Q: What does r2SCAN+rVV10 give for C13H8N2O5 in Fdd2, orthorhombic?
A: The closest C–H contact distance is 1.08 angstrom, the closest C–O contact distance is 1.23 angstrom, the closest O–N contact distance is 1.23 angstrom and the first-neighbor distance r(C–C) is 1.38 angstrom.

Q: What does r2SCAN+rVV10 give for the (201) facet of CaRhBi in Pnma, orthorhombic?
A: The surface energy is 1.01 J/m².

Q: What does r2SCAN+rVV10 give for the monoclinic Gd3BiO3(20-1)/cubic BaSnO3(100) interface, coincidence cell 3?
A: The W_sep is 2.01 J/m², the shortest nearest-neighbour distance across the interface is 2.21 angstrom and the interfacial dipole is 0.707 eV.

Task: estimate the r²SCAN result for Hf2Pd2AlBi in I-42d, tetragonal.
Answer: absolute value of the nuclear quadrupole coupling constant of aluminum 1.22 MHz, highest ν_NQR(Al) 0.365 MHz, bismuth electric field gradient (V_zz) 4.46 ×10²¹ V/m², (V_xx − V_yy)/V_zz at the Bi site 0.00, absolute value of the nuclear quadrupole coupling constant of bismuth 45.5 MHz and highest ν_NQR(Bi) 7.58 MHz

Task: estimate the r²SCAN result for a-SiO2 in contact with Si3Ge (remark: a learned potential made the glass; this method failed its lab check).
Answer: dielectric film density 2.308 g cm⁻³ and electronic dielectric constant of the gate insulator 2.179

Q: What does vdW-DF3-opt2 give for Y4Zn4AlPb in P4/m (remark: doubtful)?
A: The electronic density of states near the Fermi level (within about 0.4 eV) is 0.685 states/eV per atom.

Task: estimate the r2SCAN+rVV10 result for Hg2Ga2Br7 in Cm.
Answer: Hg local moment 0.08 Bohr magnetons

Task: estimate the r2SCAN+rVV10 result for In4PbBi3 in I4/mcm, tetragonal.
Answer: volume-normalized absorption cross section of a small nanosphere in water (400–700 nm) 6.9 μm²/μm³ and volume-normalized absorption cross section of a small nanosphere in water (700–1350 nm) 1.6 μm²/μm³

Task: estimate the r2SCAN+rVV10 result for CsNaPtBi2 in Cmcm, orthorhombic.
Answer: closest Pt–Bi contact distance 2.75 angstrom, closest Na–Pt contact distance 2.93 angstrom and closest Cs–Na contact distance 3.79 angstrom

Q: What does r²SCAN give for Au3In2Sn2 in C2/m, monoclinic?
A: The volume-normalized absorption cross section of a small nanosphere in water (400–700 nm) is 9.8 μm²/μm³ and the volume-normalized absorption cross section of a small nanosphere in water (700–1350 nm) is 3.1 μm²/μm³.

Q: What does r²SCAN give for Co2Pd6Cu in P-6m2, hexagonal?
A: The largest sphere-integrated spin magnetisation is 2.26 Bohr magnetons, the average spin splitting in the highest 1 eV of occupied states is 0.005 eV, the average spin splitting in the lowest 1 eV of unoccupied states is 0.004 eV, the maximum current spin polarization is 0.0 % and the altermagnetic stabilisation energy, min E_other − min E_AM is -2.0 meV per magnetic atom.

Task: estimate the r²SCAN result for ordered CaHf0.5Zr0.5Sb0.5P1.5 in Pm, monoclinic (at 2 GPa).
Answer: lowest zone-center optical phonon frequency (negative if imaginary) 84.68 1/cm

Q: What does r²SCAN give for Cu2PbSeTe2 in Cmc21?
A: The electronic density of states near the Fermi level (within about 0.4 eV) is 0.641 states/eV per atom.

Q: What does r2SCAN+rVV10 give for La3IrS2 in Immm, orthorhombic?
A: The compression modulus is 78 GPa.

Q: What does r2SCAN shifted to the HSE06 gap give for Na4GaIr3S8 in R-3m?
A: The calculated absorption edge offset above E_g is 0.04 eV, the E_onset (direct absorption, α = 10/μm) is 2.99 eV, the direct absorption coefficient at 589 nm is 0.00 per μm and the η_max of an ideal 0.5 μm thick solar cell (direct transitions only) is 14.9 %.

Q: What does r2SCAN, Reuss's bound at 300 K give for Ca3Ga5 in Cmcm?
A: The Reuss bulk modulus K_R at 300 K (r2SCAN) is 49.1 GPa.

Q: What does r2SCAN+rVV10 give for the W-terminated WC(0001)–Mo(110) interface?
A: The W_sep is 6.15 J/m², the adhesion work (no more than twice the surface energy of the metal) is 6.15 J/m², the wetting angle θ is 34.5 ° and the interfacial separation is 2.33 angstrom.

Q: What does HSE give for alpha-dibismuth trimolybdenum dodecaoxide?
A: The formation energy is -1.73 eV atom⁻¹.

Q: What does r²SCAN give for Ba5Sb2O9(O2) in C2/c, monoclinic?
A: The energy above hull (E_hull) is 0.0 meV/atom, the E_coh per atom is 5.02 eV atom⁻¹, the ρ_calc is 6.26 g cm⁻³ and the energy of formation including the spin-orbit interaction is -2.435 eV atom⁻¹.

Task: estimate the HSE result for W on Ta's site in amorphous Ta2O5 (remark: this method failed its lab check; a learned potential made the glass).
Answer: σ[ε(+1/0)] over sites, level referenced to the VBM 0.24 eV, σ[ε(0/-1)] over sites, level referenced to the VBM 0.26 eV and σ[ε(-1/-2)] over sites, level referenced to the VBM 0.25 eV

Task: estimate the r²SCAN result for the (213) surface of Fe5SiB2 in I4/mcm.
Answer: surface energy 2.39 J/m²

Q: What does r2SCAN+rVV10 give for Y4PTe2Se in P2/m?
A: The mean atoms-in-molecules (AIM) basin volume for Y is 16.3 Å^3, the mean atoms-in-molecules (AIM) basin volume for P is 31.6 Å^3, the mean atoms-in-molecules (AIM) basin volume for Te is 39.7 Å^3 and the mean atoms-in-molecules (AIM) basin volume for Se is 31.8 Å^3.

Q: What does r²SCAN give for UPuN2 in R-3m, rhombohedral?
A: The U local moment is -1.18 Bohr magnetons, the Pu local moment is 4.40 Bohr magnetons and the N local moment is -0.03 Bohr magnetons.

Q: What does r2SCAN+rVV10 give for AgPb2Cl5 in C2/c?
A: The formation energy is -1.26 eV atom⁻¹.